First-principles data

[LDA] V₆CoPd intermetallic in Pm3̄, #200: unit cell volume (Z = 1) = 99.41 Å³
[r2SCAN] CaNiUS3 in Cmcm: unit cell volume = 486.2 Å³, number of formula units Z = 4
[r2SCAN+rVV10] BaSrO₂ (barium strontium oxide) in P4/mmm, #123: cell volume V = 76.53 Å³, number of formula units Z = 1
[r2SCAN] Cu2O(SO4) in C2/m: volume of the conventional unit cell = 380.2 Å³, number of atoms in the cell = 32, volume per atom = 11.88 Å³
[r2SCAN] RbSnP (rubidium tin phosphide) in R3m, #160: cell volume (hexagonal axes, 9 atoms) = 283.5 Å³
[PBE+D3(BJ)] 4H-tin disulfide: volume of the conventional unit cell = 135.5 Å³, number of formula units Z = 2
[r2SCAN+rVV10] Au₄PCl in P1̄, #2: cell volume (72 atoms) = 1518 Å³, volume per atom = 21.09 Å³
[HSE06] Hf₄AuCu₂Ga intermetallic in R3̄m, #166: unit cell volume (hexagonal axes, Z = 3) = 432.8 Å³
[LDA] manganese chloride in C2/m, #12: unit cell volume = 122.0 Å³, number of formula units Z = 2, volume per atom = 20.33 Å³
[r2SCAN] SrMnSeO₆ in P312, #149: unit cell volume = 112.7 Å³, number of formula units Z = 1, volume per atom = 12.52 Å³
[r2SCAN+rVV10] BaAgInP₂ (barium silver indium phosphide) in C2/m, #12: unit cell volume (20 atoms) = 522.8 Å³, volume per atom = 26.14 Å³
[rev-vdW-DF2] AlB3N4 in Pm: cell volume V = 61.15 Å³, number of atoms in the cell = 8, volume per atom = 7.644 Å³
[r2SCAN+D3(BJ)] C2H9N5S7 in P-1: unit cell volume (Z = 2) = 610.2 Å³, volume per atom = 13.27 Å³
[MS1] WP in I41md: unit cell volume (8 atoms) = 115.0 Å³
[r2SCAN] NaLi₃PbO₄ (sodium lithium lead oxide) in P1̄, #2: unit-cell volume (18 atoms) = 199.1 Å³
[r2SCAN] DyHO₂ in P2₁/m, #11: unit-cell volume = 89.01 Å³, number of formula units Z = 2, volume per atom = 11.13 Å³
[PET-OMat-S (machine-learned potential)] Ti₃Ni₂Si₃Ge in Cm, #8: volume of the unit cell (18 atoms) = 252.1 Å³
[r2SCAN+rVV10] La₄AuSe₂S in P2/m, #10: unit cell volume (8 atoms) = 223.7 Å³
[PBE+U] CoNiTi₂O₆ (cobalt nickel titanium oxide) in R3, #146: volume of the conventional unit cell (hexagonal axes, 30 atoms) = 313.8 Å³, volume per atom = 10.46 Å³
[PET-OMat-S (machine-learned potential)] MgAl in R-3m: unit cell volume (hexagonal axes, Z = 3) = 116.6 Å³
[PBE] NiMo₂O₇ (nickel molybdenum oxide) in R3̄, #148: cell volume (hexagonal axes) = 577.5 Å³, number of formula units Z = 3
[rev-vdW-DF2] TiMoSe₄ (titanium molybdenum selenide) in P6̄m2, #187: volume of the unit cell (Z = 1) = 126.8 Å³
[SevenNet-l3i5 (machine-learned potential)] Pb₂SeTe in Pmn2₁, #31: unit cell volume (8 atoms) = 263.6 Å³
[r2SCAN] Y5Ni10Al2 in Imm2: unit cell volume (Z = 2) = 548.8 Å³
[r2SCAN] Al₂PAs in P4̄m2, #115: unit cell volume = 86.52 Å³, number of formula units Z = 1, volume per atom = 21.63 Å³
[PBEsol] Na₂AgNbO₄ (sodium silver niobium oxide) in I4̄2m, #121: conventional cell volume (Z = 2) = 251.4 Å³
[PBEsol] ScPd2Al3 in P6/mmm: volume of the conventional unit cell (Z = 1) = 98.36 Å³
[PBEsol] ScAl₃O₆ (scandium aluminum oxide) in R3, #146: unit cell volume (hexagonal axes, 30 atoms) = 277.3 Å³
[PBEsol+D3] CaMg₅P₄ (calcium magnesium phosphide) in P3̄m1, #164: unit cell volume = 200.3 Å³, number of atoms in the cell = 10
[Stillinger-Weber (force field)] Zn₃SeTe₂ in P6₃mc, #186: unit cell volume = 317.8 Å³, number of formula units Z = 2
[r2SCAN] BaZr₄(AsO₄)₆ in R3̄, #148: unit cell volume (hexagonal axes) = 1707 Å³, number of formula units Z = 3
[r2SCAN] InGaP₂ (indium gallium phosphide) in P3m1, #156: volume of the conventional unit cell = 91.76 Å³, number of atoms in the cell = 4